DFT results

r2SCAN predicts that ZnPt2Mg (P4/mmm) has a cell volume V of 58.76 Å³, a number of atoms in the cell of 4 and a volume per atom of 14.69 Å³.
PBEsol predicts that La2Te (R-3m) has a unit cell volume (hexagonal axes, Z = 3) of 330.8 Å³ and a volume per atom of 36.75 Å³.
r2SCAN predicts that In2ZnSiN4 (Pmn21) has a cell volume of 203.8 Å³, a number of atoms in the cell of 16 and a volume per atom of 12.74 Å³.
r2SCAN+D4 gives C5H5FAtN (P21/m) a unit cell volume of 371.8 Å³, a number of formula units Z of 2 and a volume per atom of 14.30 Å³.